Simulation summary

MgBe3S2Te2 (space group R3m)
functional: MACE-MPA-0 (machine-learned potential)
unit cell volume (hexagonal axes, 24 atoms): 506.7 Å³